Calculated properties

AlSeF (C2/m, no. 12) was studied in HSE06+BSE, where its Eb (lowest direct exciton) equals 0.796 eV and its index of refraction n at a wavelength of 589 nm accounting for electron-hole attraction equals 2.172.
Rb2AgYF6 (P21/c) was studied in r2SCAN meta-GGA, where its Rb 4p PDOS per atom integrated over occupied states equals 6.0, its rubidium 4p band centre (filled states only, valence band top at zero) equals -9.47 eV, its Ag 4d PDOS per atom integrated over occupied states equals 10, its silver 4d band centre (filled states only, valence band top at zero) equals -0.65 eV, its Y 4d PDOS per atom integrated over occupied states equals 1.0 and its yttrium 4d band centre (filled states only, valence band top at zero) equals -4.15 eV.